{"formula": "tetragonal AgInSe4Sn", "sg": "I-4", "xc": "r2SCAN and r2SCAN+rVV10", "refractive index n_⊥ for polarisation normal to c": 2.797, "refractive index for polarisation parallel to the c-axis": 2.817}
{"formula": "hexagonal O13Si3SrY4", "sg": "P6_3", "xc": "r2SCAN meta-GGA", "refractive index n_⊥ for polarisation normal to c": 1.845, "refractive index for polarisation parallel to the c-axis": 1.830}
{"formula": "orthorhombic GeS2Se2Sr2", "sg": "Ama2", "xc": "r2SCAN and r2SCAN+rVV10", "index of refraction for a-polarized light": 2.309, "refractive index for light polarized along the b axis": 2.195, "refractive index for polarisation parallel to the c-axis": 2.309}
{"formula": "monoclinic AsIn3Se2Te", "sg": "Cm", "xc": "r2SCAN meta-GGA", "RI for light linearly polarised in the direction θ = 26° (from z), φ = 180° (from x)": 2.862, "RI for light linearly polarised in the direction θ = 64° (from z), φ = 0° (from x)": 2.890, "refractive index for light polarized along the b axis": 2.942}
{"formula": "orthorhombic AlScTe3", "sg": "Ama2", "xc": "r2SCAN meta-GGA", "index of refraction for a-polarized light": 2.963, "refractive index for light polarized along the b axis": 2.380, "refractive index for polarisation parallel to the c-axis": 2.959}
{"formula": "monoclinic Nb3O13Sb3", "sg": "Cm", "xc": "r2SCAN meta-GGA", "RI for light linearly polarised in the direction θ = 60° (from z), φ = 180° (from x)": 2.047, "RI for light linearly polarised in the direction θ = 30° (from z), φ = 0° (from x)": 2.094, "refractive index for light polarized along the b axis": 2.257}
{"formula": "orthorhombic GaLaOSe2", "sg": "Pca2_1", "xc": "r2SCAN meta-GGA", "index of refraction for a-polarized light": 2.462, "refractive index for light polarized along the b axis": 2.551, "refractive index for polarisation parallel to the c-axis": 2.517}
{"formula": "ferroelectric P2S6Sn2", "xc": "r2SCAN meta-GGA", "RI for light linearly polarised in the direction θ = 23° (from z), φ = 180° (from x)": 2.488, "refractive index for light polarized along the b axis": 2.508, "RI for light linearly polarised in the direction θ = 67° (from z), φ = 0° (from x)": 2.654, "expt.": "refractive index 2.8 (single crystal, at 1313 nm)"}
{"formula": "tetragonal BaOSb2Sr3", "sg": "I4mm", "xc": "r2SCAN and r2SCAN+rVV10", "refractive index n_⊥ for polarisation normal to c": 2.753, "refractive index for polarisation parallel to the c-axis": 2.641}
{"formula": "triclinic Au2BaS3SeSi", "sg": "P1", "xc": "r2SCAN meta-GGA", "RI for light linearly polarised in the direction θ = 67° (from z), φ = −91° (from x)": 2.380, "RI for light linearly polarised in the direction θ = 24° (from z), φ = 103° (from x)": 2.446, "RI for light linearly polarised in the direction θ = 85° (from z), φ = 1° (from x)": 2.612}
{"formula": "Hg2BeTe3", "sg": "Cmc21", "xc": "r2SCAN and r2SCAN+rVV10", "index of refraction for a-polarized light": 3.223, "refractive index for light polarized along the b axis": 3.233, "refractive index for polarisation parallel to the c-axis": 3.146}
{"formula": "tetragonal AgGaGeSe4", "sg": "I-4", "xc": "r2SCAN and r2SCAN+rVV10", "refractive index n_⊥ for polarisation normal to c": 2.774, "refractive index for polarisation parallel to the c-axis": 2.783}